| crystal | symmetry | system | theory | remark | result |
|---|---|---|---|---|---|
| RbLi2BiCl6 | #148 | - | GGA-PBEsol | - | volume 29.3 Å³ per atom |
| TlMoCl6 | #166 | - | r2SCAN+U+rVV10 | - | nearest neighbours (Mo–Cl) 2.34 Å; nearest neighbours (Tl–Cl) 3.43 Å |
| SnTe2S6 | #12 | - | r2SCAN with spin–orbit coupling | The undoped crystal's own electrons and holes change the coefficient by 10 μV/K or more up to 10¹⁸ per cm³ at 600 K and up to 10¹⁹ at 900 K, and the second set's often at heavier doping and lower temperature too. Those values hang on the gap, and on giving electrons and holes the same relaxation time. r2SCAN usually makes a gap too narrow. HSE06 gives these bands a gap of 1.13 eV | undoped conductivity over relaxation time (600 K) 0.0042 ×10¹⁸ per Ω m s; undoped conductivity over relaxation time (900 K) 0.10 ×10¹⁸ per Ω m s |
| Mg8Tl | #12 | (33-1) facet | r²SCAN | - | work function 3.64 eV |
| VNi2 | Cmcm | - | r²SCAN | - | site moments (V) 0.66 μB |
| ZnTi(BO3)2 | P21/c | interstitial H | HSE06 | further charges may be stable | transition level above valence band (+1/0) 3.28 eV; transition level below conduction band (+1/0) 1.11 eV |
| FeUI6 | #12 | - | r2SCAN+U+rVV10 | - | field gradient Vzz (Fe) -18.5 ×10²¹ V/m²; field gradient's asymmetry (Fe) 0.13 |
| Pt5Cu2Si | #55 | - | r²SCAN | - | width of hyperbolic range 0.00 eV; mean interband ε2 from 800 to 2500 nm 53 |
| Ac2AlRhO6 | #225 | - | r²SCAN | - | nearest neighbours (Al–O) 1.90 Å; nearest neighbours (Rh–O) 2.03 Å; nearest neighbours (Ac–O) 2.78 Å |
| TiRuFeGe | F-43m | - | WC | - | shear modulus (Hill average) 117.6 GPa; Young's modulus (Hill average) 303.1 GPa; elastic constant C11 402.5 GPa; elastic constant C12 156.5 GPa; elastic constant C44 114.2 GPa; Poisson's ratio (Hill average) 0.288 |
| BaAuGe2 | #63 | - | r²SCAN | - | states at the Fermi level per eV per atom of its element (Ba 5d) 0.31; states at the Fermi level per eV per atom of its element (Au 5d) 0.048; states at the Fermi level per eV per atom of its element (Ge 4s) 0.019; states at the Fermi level per eV per atom of its element (Ge 4p) 0.27 |
| Cs2Sr2BiSb | #99 | T/K = 300 | r2SCAN+rVV10 | - | median free path (heat carriers) 16 nm; median speed (heat carriers) 1.3 km/s; median lifetime (heat carriers) 12 ps |
| NaTlO2 | #166 | - | r²SCAN | - | bulk modulus 89 GPa |
| Sm2Mn3Cu9P7 | #174 | - | r²SCAN | - | mean Bader charge (Sm) 1.64 e; mean Bader charge (Mn) 0.99 e; mean Bader charge (Cu) 0.18 e; mean Bader charge (P) -1.12 e |
| Ag2HP3O9 | #2 | - | r2SCAN shifted to the HSE06 gap | - | refractive index at 589 nm (at 39° from b) 1.70; refractive index at 589 nm (at 42° from a) 1.71; refractive index at 589 nm (at 48° from c) 1.72 |
| CoAuF5 | #15 | - | HSE06 | - | calculated band gap 2.06 eV |
| InHf2Ti | #123 | - | PET-MAD-S 1.6 (machine-learned potential) | - | formation energy -0.14 eV per atom |
| RbSn4S8 | #12 | T/K = 300 | r2SCAN+rVV10 | - | cubic forces at classical thermal displacements percent of harmonic 19; four phonon percent of heat carrying phonons scattering 8; tunnelling percent of conductivity 7 |
| 2D heterostructure GaSe/WSi2N4 | - | - | r2SCAN+rVV10 with HSE06 band edges | this method failed a lab check: barrier for holes | hole barrier from the lower sheet into the upper 0.623 eV |
| ordered Sr0.75Ca0.25Se | #65 | - | r2SCAN+rVV10 | - | highest mode slope 5.1 cm-1/GPa; highest mode Gruneisen parameter 1.20; least Gruneisen parameter of modes from 50 cm-1 -0.1; bulk modulus 48 GPa |
| Zn2GeF6 | P-31m | - | HSE06 | - | calculated band gap 4.91 eV |
| amorphous Pb46Bi39W15 oxide | - | - | r2SCAN+rVV10 | a learned potential made the glass | mean Born charge (Bi) 3.88 e; mean Born charge (O) -2.45 e; mean Born charge (Pb) 2.93 e; mean Born charge (W) 5.41 e |
| P21/m TiS3(001) contacted by Fm-3m ScAs(100) | - | - | r2SCAN+rVV10 with HSE06 band edges | this method failed a lab check: a barrier's change between two metals on one substrate | electron barrier 0.20 eV; hole barrier 0.88 eV |
| NaTiO2 | C2/m | - | r2SCAN+U | - | mean spins with what they induce (Ti) 1 μB |